Task: estimate the r²SCAN+rVV10 result for C$_{12}$H$_{8}$Cl$_{2}$CoN$_{4}$S$_{2}$ (P$\bar{1}$).
Answer: volume 12 Å³ per atom

Task: estimate the r²SCAN+rVV10 result for rhombohedral Al$_{4}$C$_{3}$(0001) on top of tetragonal SnO$_{2}$(101).
Answer: work of separation 1.74 J/m², shortest distance across 1.84 Å and interface dipole -1.65 eV

Q: What does r²SCAN and r²SCAN+rVV10 give for O$_{5}$PV (C2/m)?
A: The highest polar longitudinal frequency is 1191 cm-1.

Q: What does r2SCAN give for Al$_{2}$MnTi (P4/mmm)?
A: The shear modulus is 71.3 GPa, the Young's modulus is 173 GPa, the Poisson ratio is 0.21, the density is 4.36 g/cm³, the hydrostatic bulk modulus is 99.0 GPa and the universal anisotropy index is 1.9.

Task: estimate the r2SCAN result for Nb$_{4}$W$_{5}$ (I4/mmm).
Answer: interband ε2 (0.5 eV) 79, interband ε2 (0.75 eV) 50, interband ε2 (1 eV) 36, interband ε2 (1.25 eV) 29, interband ε2 (1.5 eV) 26 and interband ε2 (2 eV) 23

Q: What does r²SCAN+rVV10 give for a-La-Hf-O-N (cation ratio La:Hf = 92:8, N/(N+O) = 0.08) (remark: a learned potential made the glass)?
A: The harmonic heat capacity (100 K) is 0.170 J/(g K), the harmonic heat capacity (150 K) is 0.235 J/(g K), the harmonic heat capacity (200 K) is 0.277 J/(g K), the harmonic heat capacity (250 K) is 0.303 J/(g K), the harmonic heat capacity (300 K) is 0.321 J/(g K) and the harmonic heat capacity (400 K) is 0.342 J/(g K).

Q: What does HSE06 give for F$_{8}$Hg$_{2}$Pb (I$\bar{4}$2m)?
A: The computed band gap is 1.9 eV.

Q: What does r2SCAN give for IrMo$_{2}$Ti$_{8}$ (C2/m)?
A: The field gradient Vzz (Mo) is 10.6 ×10²¹ V/m², the field gradient's asymmetry (Mo) is 0.27, the quadrupole coupling size (Mo) is 5.64 MHz and the highest NQR line (Mo) is 1.67 MHz.

Q: What does HSE06 give for Ti3NbN2 (Imm2) (remark: doubtful: the average over energy may be far from the value at the Fermi level itself, and can even change the other way)?
A: The density of states within about 0.2 eV of the Fermi level is 0.405 states/eV per atom.

Task: estimate the r2SCAN result for Ge$_{2}$La$_{2}$Mg (P4/mbm).
Answer: electrons per atom (filled shells, Ge 4p) 3.1 and band centre from the Fermi level (filled shells, Ge 4p) -2.09 eV

Task: estimate the PET-MAD-S 1.6 (machine-learned potential) result for ZnCN2 (R-3m).
Answer: lowest optical phonon at the zone centre (negative if imaginary) 162.3 cm⁻¹

Q: What does r²SCAN+rVV10 shifted to the HSE06 gap give for AuF$_{11}$Pd$_{2}$ (Ibam)?
A: The refractive index at 589 nm (along a) is 2.19, the refractive index at 589 nm (along b) is 1.83 and the refractive index at 589 nm (along c) is 2.24.

Q: What does r²SCAN+rVV10 give for MoO$_{2}$Rb$_{2}$S$_{2}$ (C2/c)?
A: The rms displacement along one axis at 0 K (Rb) is 0.054 Å, the rms displacement along one axis at 0 K (Mo) is 0.042 Å, the rms displacement along one axis at 0 K (O) is 0.070 Å and the rms displacement along one axis at 0 K (S) is 0.063 Å.

Task: estimate the PBEsol result for CuAl2-type NiTa$_{2}$.
Answer: density of states within about 0.2 eV of the Fermi level 0.977 states/eV per atom

Task: estimate the HSE06 result for C8H12Cl2N2O2 (P-1).
Answer: computed band gap 5.1 eV

Task: estimate the r²SCAN + spin-orbit coupling result for conduction electrons in GeN$_{4}$SnZn$_{2}$ (I$\bar{4}$).
Answer: Seebeck coefficient at 600 K (doping 1e+18 per cm³) -327 μV/K, Seebeck coefficient at 600 K (doping 1e+19 per cm³) -150 μV/K and Seebeck coefficient at 600 K (doping 1e+20 per cm³) -48 μV/K

Q: What does PBEsol give for brannerite-type MnO$_{6}$V$_{2}$?
A: The lowest optical phonon at the zone centre (negative if imaginary) is 102.9 cm⁻¹.

Task: estimate the r²SCAN+rVV10 result for CsKS (Pnma).
Answer: field gradient Vzz (Cs) 5.28 ×10²¹ V/m², field gradient's asymmetry (Cs) 0.01, quadrupole coupling size (Cs) 0.438 MHz, highest NQR line (Cs) 0.094 MHz, field gradient Vzz (K) 0.77 ×10²¹ V/m² and field gradient's asymmetry (K) 0.61

Q: What does r2SCAN give for Mn2TiSn (P4/mmm)?
A: The site moments (Mn) is 3.49 μB, the site moments (Ti) is -1.41 μB and the site moments (Sn) is -0.08 μB.

Task: estimate the r2SCAN result for FeRhIr2 (I4/mmm).
Answer: field gradient Vzz (Fe) -2.66 ×10²¹ V/m², field gradient's asymmetry (Fe) 0.00, field gradient Vzz (Rh) -2.67 ×10²¹ V/m² and field gradient's asymmetry (Rh) 0.00

Task: estimate the r²SCAN+rVV10 result for Ba$_{3}$P$_{4}$Si$_{2}$ (C2/c) (at a temperature of 300 K).
Answer: cubic forces at classical thermal displacements percent of harmonic 20, four phonon percent of heat carrying phonons scattering 14 and tunnelling percent of conductivity 10

Task: estimate the r2SCAN result for K$_{2}$O$_{4}$SrZn$_{2}$ (C2/m).
Answer: highest phonon frequency 619 cm-1, highest longitudinal phonon frequency at gamma 619 cm-1, mean phonon frequency 241 cm-1, Debye temperature of the mean phonon frequency 463 K, widest phonon gap 77 cm-1 and zero point energy 44.9 meV/atom

Q: What does r²SCAN+rVV10 give for Sb(01$\bar{1}$2)/ML ZrS$_{3}$?
A: The unrelaxed work of separation is 0.347 J/m² and the work function of the contact is 4.236 eV.

Task: estimate the r²SCAN + spin-orbit coupling result for holes in NaAsS2 (P21/c).
Answer: Seebeck coefficient at 600 K (doping 1e+18 per cm³) 730 μV/K, Seebeck coefficient at 600 K (doping 1e+19 per cm³) 532 μV/K, Seebeck coefficient at 600 K (doping 1e+20 per cm³) 336 μV/K and Seebeck coefficient at 600 K (doping 1e+21 per cm³) 155 μV/K

Task: estimate the r2SCAN result for Ca$_{4}$Ce$_{3}$N$_{8}$Pu (R$\bar{3}$m).
Answer: energy above hull 1 meV/atom, cohesive energy 5.36 eV/atom, density 6.25 g/cm³ and formation energy with spin-orbit coupling -1.515 eV/atom

Q: What does HSE06 give for the Al$_\text{Zr}$–Al$_\text{Hf}$ complex in ordered Hf$_{0.5}$Zr$_{0.5}$O$_{2}$ (Pc) (long-range-ordered alloy) (remark: the host may rearrange around Al_Hf–Al_Zr(0))?
A: The binding energy (positive if they attract) (Al_Hf(0) + Al_Zr(0) → Al_Hf–Al_Zr(0)) is 1.13 eV.

Task: estimate the r2SCAN result for Fe3Ir4Al8 (Pm-3m).
Answer: log moment slope with log volume 13.7 and hydrostatic bulk modulus 172 GPa

Task: estimate the r²SCAN+rVV10 result for a-Si-Al-O-N (cation ratio Si:Al = 70:30, N/(N+O) = 0.26) (remark: a learned potential made the glass; this method failed its lab check; its conductivities tend to be low).
Answer: Allen-Feldman thermal conductivity at 300 K 1.09 W/(m K) and thermal diffusivity at 300 K 0.541 mm²/s

Q: What does r2SCAN give for C$_{4}$Ni$_{13}$Y$_{4}$ (Cmmm)?
A: The highest vibration at Γ, without the longitudinal shift is 1363 cm⁻¹, the lowest optical vibration is 70 cm⁻¹ and the frequency of Y in step with its own copies is 149.1 cm⁻¹.

Q: What does r²SCAN+rVV10 give for AcS$_{2}$ (P2$_{1}$/c)?
A: The mean electron mass is 0.40 electron masses.

Task: estimate the r2SCAN result for HfRh$_{4}$TiZn$_{2}$ (P4/mmm).
Answer: electrons per atom (filled shells, Zn 3d) 10 and band centre from the Fermi level (filled shells, Zn 3d) -7.33 eV

Q: What does r²SCAN+rVV10 give for CrHfSe$_{4}$ (P2/m)?
A: The volume is 23 Å³ per atom.